Computed values

## SrScOsO$_{6}$ [No. 149]
hybrid DFT (HSE06) results
calculated electronic band gap: 1.25 eV

## Ca$_{3}$Mg$_{11}$ [No. 71]
DFT (r2SCAN) results
calculated electronic band gap: 0.00 eV